First-principles data

Within DFT-PBEsol, triclinic LaAlTe$_2$ [P1, No. 1] is found to have a cell volume of 112.6 Å³ and a number of atoms in the cell of 4. cubic In [Im$\bar{3}$m, No. 229] was studied in DFT (r2SCAN), where its cell volume (2 atoms) equals 53.25 Å³ and its volume per atom equals 26.63 Å³. Within r2SCAN+rVV10, NbMo3Re3 [P-6m2] is found to have a cell volume of 111.5 Å³ and a number of atoms in the cell of 7. orthorhombic Na$_2$GeO$_3$ [Cmc2$_1$, No. 36] was studied in DFT (r2SCAN), where its cell volume (Z = 4) equals 328.8 Å³. Heusler Co$_2$TiSi was studied in r2SCAN+D3, where its cell volume equals 183.5 Å³, its number of atoms in the cell equals 16 and its volume per atom equals 11.47 Å³. tetragonal NaTlSe$_2$ [I$\bar{4}$m2, No. 119] was studied in r2SCAN+D4, where its cell volume equals 207.0 Å³, its number of atoms in the cell equals 8 and its volume per atom equals 25.87 Å³. cubic MnGa [P2$_1$3, No. 198] was studied in PET-OMat-S (machine-learned potential), where its cell volume (Z = 4) equals 111.9 Å³. hexagonal BaPtSb [P$\bar{6}$m2, No. 187] was studied in DFT-PBEsol, where its cell volume (Z = 1) equals 86.33 Å³. Within DFT-PBEsol, tetragonal ZrWGe [P4/nmm, No. 129] is found to have a cell volume of 104.1 Å³, a number of atoms in the cell of 6 and a volume per atom of 17.35 Å³. Within DFT-PBEsol, tetragonal Mn$_2$Ru$_4$Al$_3$In$_3$ [I4/mmm, No. 139] (remark: doubtful: two programs disagree under PBEsol) is found to have a cell volume of 356.4 Å³, a number of formula units Z of 2 and a volume per atom of 14.85 Å³. Within DFT (r2SCAN), cubic Mn$_3$Ni$_{24}$Ge$_4$Sb [Pm$\bar{3}$m, No. 221] is found to have a cell volume (32 atoms) of 361.9 Å³. orthorhombic TaTiGe$_2$ [Immm, No. 71] was studied in MACE-MPA-0 (machine-learned potential), where its cell volume equals 132.1 Å³ and its number of formula units Z equals 2. monoclinic NbW$_2$SSe$_5$ [Cm, No. 8] was studied in GFN1-xTB (tight binding), where its cell volume (Z = 2) equals 321.7 Å³. Within hybrid DFT (HSE06), monoclinic Ga$_5$N$_2$AsSb$_2$ [Cm, No. 8] is found to have a cell volume (20 atoms) of 387.2 Å³ and a volume per atom of 19.36 Å³. cubic NaSrGaH$_6$ [F$\bar{4}$3m, No. 216] was studied in r2SCAN+rVV10, where its cell volume equals 541.1 Å³, its number of formula units Z equals 4 and its volume per atom equals 15.03 Å³. Within DFT-PBEsol, rhombohedral CdRhCl$_6$ [R$\bar{3}$, No. 148] is found to have a cell volume (hexagonal axes) of 519.8 Å³, a number of formula units Z of 3 and a volume per atom of 21.66 Å³. CdGaAsS [R3m] was studied in DFT (r2SCAN), where its cell volume (hexagonal axes, Z = 3) equals 287.0 Å³. tetragonal NiVReO$_6$ [P4$_2$nm, No. 102] was studied in DFT (r2SCAN), where its cell volume (Z = 2) equals 184.1 Å³. Within rev-vdW-DF2, orthorhombic SrTiO$_3$ [Amm2, No. 38] is found to have a cell volume (Z = 2) of 121.6 Å³ and a volume per atom of 12.16 Å³. Within DFT (r2SCAN), hexagonal Sc$_5$Al$_4$ [P6$_3$/mcm, No. 193] is found to have a cell volume of 367.7 Å³ and a number of formula units Z of 2. Within r2SCAN+SOC, Rb2SnHg2Te4 [C2/m] is found to have a cell volume (Z = 2) of 659.9 Å³. Within DFT (r2SCAN), monoclinic Mg$_2$HfO$_4$ [C2/m, No. 12] is found to have a cell volume of 176.8 Å³ and a number of formula units Z of 2. Sc2InGa2N5 [R-3m] was studied in PET-MAD-S 1.6 (machine-learned potential), where its cell volume (hexagonal axes) equals 322.7 Å³ and its number of formula units Z equals 3. Within DFT (r2SCAN), CaNiCuGa [R3m] is found to have a cell volume (hexagonal axes, Z = 3) of 220.0 Å³. Within DFT-PBE, trigonal Ta$_2$NbCrN$_4$ [P3m1, No. 156] is found to have a cell volume (Z = 1) of 99.70 Å³. Within DFT (r2SCAN), antifluorite Mg$_2$Ge is found to have a cell volume (Z = 4) of 256.6 Å³. Within SevenNet-0 (machine-learned potential), cubic NaRhAs [P2$_1$3, No. 198] is found to have a cell volume (Z = 4) of 263.4 Å³. cubic ordered Zn$_2$Sn$_{0.5}$Si$_{0.5}$O$_4$ [F$\bar{4}$3m, No. 216] was studied in LAK, where its cell volume (56 atoms) equals 612.2 Å³. Within PET-OMAD-S (machine-learned potential), trigonal TaSi$_5$C$_6$ [P3m1, No. 156] is found to have a cell volume of 131.7 Å³, a number of atoms in the cell of 12 and a volume per atom of 10.97 Å³. MgTi4O8 [F-43m] was studied in DFT (r2SCAN), where its cell volume equals 598.5 Å³ and its number of atoms in the cell equals 52. Within PET-OMat-S (machine-learned potential), monoclinic V$_3$Si$_5$Ge [C2, No. 5] is found to have a cell volume (18 atoms) of 236.2 Å³. Within r2SCAN+rVV10, cubic Ag$_3$Sn$_5$P$_6$ [I$\bar{4}$3m, No. 217] is found to have a cell volume (56 atoms) of 1281 Å³ and a volume per atom of 22.88 Å³.